DFT results

Q: What does r2SCAN+rVV10 give for CsKPbCl4 (I4mm)?
A: The hole effective mass in the ab plane is 0.30 m_0.

Task: estimate the r2SCAN+rVV10 result for Al1 Li6 Sr2 (C2/m).
Answer: E_f -0.04 eV atom⁻¹

Q: What does HSE06 give for substitutional Ba on the Hf site paired with substitutional Lu on the Hf site in monoclinic hafnium oxide (remark: shallow levels aren't counted)?
A: The lowest stable net charge is -3 e.

Q: What does HSE06 give for Ca1 Li2 O6 Os1 (P2₁/c)?
A: The theoretical energy gap is 2.01 eV.

Task: estimate the r2SCAN result for P3 Ru4 Y1 (P4/mmm).
Answer: 450 nm reflectance 48 %, 550 nm reflectance 46 %, 633 nm reflectance 42 % and 650 nm reflectance 42 %

Q: What does r2SCAN give for B1 Pd6(133̄) (C2/c)?
A: The γ_surf is 1.64 J m-2.

Q: What does r2SCAN+rVV10 shifted to the HSE06 gap give for Al2 Ba2 Ca1 P4 (C2/m)?
A: The theoretical onset energy in excess of the band gap Eg is 0.29 eV, the direct absorption edge (α = 10 μm⁻¹) is 2.46 eV, the direct absorption coefficient at 589 nm is 2.7 per μm and the theoretical maximum power conversion efficiency of a 0.5 μm thick solar cell from direct absorption is 21.6 %.

Q: What does optB86b-vdW give for Ce1 Rh3 (Pm3̄m)?
A: The net spin moment is 0.00 μB/atom.